Task: estimate the DFT-r2SCAN result for AgAl2O2(AsO4) (C2/c, monoclinic).
Answer: electron density of states mass 0.44 m_e, effective density of conduction states at 300 K 7.3e+18 per cm³, distance to the next conduction band 2.27 eV, hole mass 15 m_e, hole density of states mass 18 m_e and effective density of valence states at 300 K 2e+21 per cm³